Computed values

We ran r2SCAN on BaGe2NbN5 in R3m, No. 160 and found that its cell volume V (hexagonal axes, Z = 6) is 731.7 Å³.
When Li5NiCl8 in Cmmm is calculated with r2SCAN+U, the volume of the conventional unit cell is 525.0 Å³ and the number of atoms in the cell is 28.
We ran SCAN on TiW2Al2 in P4/mbm, No. 127 and found that its volume of the conventional unit cell (Z = 2) is 151.5 Å³.
We ran r2SCAN+D4 on AlOCl in Pmmn and found that its unit-cell volume is 88.98 Å³, its number of atoms in the cell is 6 and its volume per atom is 14.83 Å³.
When Li2CuIn in F-43m, No. 216 is calculated with PBEsol, the cell volume V (Z = 4) is 243.9 Å³ and the volume per atom is 15.25 Å³.
We ran PBEsol on Mg3NiIn3Ge2 in P-62m, No. 189 and found that its volume of the conventional unit cell (Z = 1) is 176.1 Å³.
We ran r2SCAN on Au3O4 in P2_1/c, No. 14 and found that its cell volume is 195.9 Å³ and its number of formula units Z is 2.
When LaCo6 in C2/m is calculated with PBE, the cell volume (14 atoms) is 216.6 Å³.
We ran r2SCAN on Nb6Sn5 in Immm, No. 71 and found that its conventional cell volume is 885.3 Å³ and its number of atoms in the cell is 44.
When potassium peroxide in P4_2/mnm, No. 136 is calculated with r2SCAN (remark: doubtful: two programs disagree under PBEsol), the cell volume V is 162.0 Å³ and the number of atoms in the cell is 8.
When BaHSI in P6_3mc, No. 186 is calculated with LDA, the unit-cell volume (Z = 2) is 246.4 Å³.
When K2CuCrF6 in Fm-3m, No. 225 is calculated with r2SCAN+U, the volume of the conventional unit cell (Z = 4) is 543.2 Å³.
We ran PET-OMat-S (machine-learned potential) on BaPdH2 in R-3m, No. 166 and found that its unit cell volume (hexagonal axes, Z = 3) is 248.3 Å³.
When hcp holmium is calculated with r2SCAN0, the volume of the conventional unit cell is 64.84 Å³, the number of atoms in the cell is 2 and the volume per atom is 32.42 Å³.
When tungsten digermanide in I4/mmm, No. 139 is calculated with r2SCAN, the cell volume V (6 atoms) is 90.30 Å³.
When Ga3SbTe3 in Cm, No. 8 is calculated with r2SCAN+rVV10, the cell volume V is 422.8 Å³ and the number of atoms in the cell is 14.